formula & symmetry & functional & result \\
\hline
Sr3Au2 & P4/mbm, #127 & DFT-r2SCAN & C11 51.2 GPa; C12 24.8 GPa; C13 27.9 GPa; C33 46.9 GPa; C44 16.9 GPa; C66 12.7 GPa \\
C18H20Cl6N2O2Pt & P-1, #2 & r2SCAN+rVV10 & C45 3.4 GPa; C46 -0.3 GPa; C56 -0.5 GPa \\
SrBiF7 & P21/m & DFT-r2SCAN & C46 -2.6 GPa \\
C26H22MnN12 & P-1, #2 & r2SCAN+rVV10 & C44 4.0 GPa; C55 5.8 GPa; C66 8.0 GPa; C14 0.6 GPa; C15 4.5 GPa; C16 -2.0 GPa \\
ordered CaHf0.5Ti0.5O3 & P2_1/c, #14 & DFT-r2SCAN & C46 5.3 GPa \\
YIrSi2 & Cmcm, #63 & DFT-r2SCAN & C44 50.7 GPa; C55 33.2 GPa; C66 59.0 GPa \\
Nd2Co2SiC & Immm, #71 & DFT-r2SCAN & C11 208 GPa; C12 106 GPa; C13 77.5 GPa; C22 226 GPa; C23 20.2 GPa; C33 166 GPa \\
Sr6HfO8 & Fm-3m, #225 & DFT-r2SCAN & C11 177 GPa; C12 52.1 GPa; C44 57.0 GPa \\